* IrCo2Pt2 [P4/n]: MACE-MPA-0 (machine-learned potential) unit-cell volume 274.7 Å³, number of atoms in the cell 20
* La4S2O4(SO4) [C222]: r2SCAN+D4 unit cell volume 498.6 Å³, number of atoms in the cell 30
* Hf6CoTe2 [P-62m]: r2SCAN+rVV10 conventional cell volume (Z = 1) 180.6 Å³
* RuPt3Al4 [P4/mmm]: TM unit cell volume 111.2 Å³, number of atoms in the cell 8, volume per atom 13.89 Å³
* Ti5ZnAl4 [P4/mmm]: r²SCAN unit cell volume (Z = 1) 159.6 Å³
* antimony oxysulfide (Sb2OS2) [P2_1/c]: r2SCAN+D4 unit cell volume 443.6 Å³, number of formula units Z 4
* BaLaGeSn [Amm2]: SevenNet-0 (machine-learned potential) (remark: doubtful: it relaxed to a cell whose proportions differ from the given one's by over 8%) unit cell volume 271.6 Å³, number of atoms in the cell 8
* orthorhombic germanium selenide: LDA volume of the unit cell (Z = 4) 172.8 Å³
* Cs2LiGeBr5 [Cmc2_1]: r2SCAN+rVV10 unit-cell volume (36 atoms) 1242 Å³, volume per atom 34.49 Å³
* MgZn3Se4 [P-4m2]: GGA-PBEsol unit-cell volume 186.1 Å³, number of formula units Z 1
* Cs2SnCl4I2 [I4/mmm]: PET-OMAD-S (machine-learned potential) unit-cell volume 629.0 Å³, number of formula units Z 2
* Th3P4-type hafnium(IV) nitride: GGA-PBEsol unit cell volume 294.3 Å³, number of formula units Z 4
* lanthanum scandate (LaScO3) [C2/m]: SevenNet-l3i5 (machine-learned potential) volume of the conventional unit cell 329.9 Å³, number of formula units Z 4
* NbWMo4 [Cmmm]: GGA-PBEsol volume of the conventional unit cell 188.3 Å³, number of atoms in the cell 12
* BiSCl [P63mc]: vdW-DF-cx unit cell volume 165.9 Å³, number of formula units Z 2
* TiTe4 [P4/mcc]: OFR2 unit cell volume (Z = 2) 288.8 Å³
* SnSi10N14 [P2_1/m]: r²SCAN unit cell volume 593.5 Å³, number of atoms in the cell 50
* Zr10RhSnSb4 [I422]: r²SCAN unit cell volume 697.3 Å³, number of formula units Z 2, volume per atom 21.79 Å³
* NiTeSe5 [P1]: r2SCAN+rVV10 unit cell volume (21 atoms) 514.1 Å³
* Hf4Si2CN [P-3m1]: r²SCAN volume of the conventional unit cell (8 atoms) 120.8 Å³
* Cd3Zn3S2Te4 [P3m1]: SCAN+rVV10 unit cell volume (Z = 1) 335.1 Å³
* lutetium fluoride (LuF3) [P-3c1]: GGA-PBEsol volume of the conventional unit cell (24 atoms) 251.5 Å³
* SrCa2Hg2 [I4/mmm]: GGA-PBEsol unit-cell volume 302.6 Å³, number of formula units Z 2
* Sn2C3Si3 [R3m]: GGA-PBEsol cell volume (hexagonal axes) 398.3 Å³, number of formula units Z 3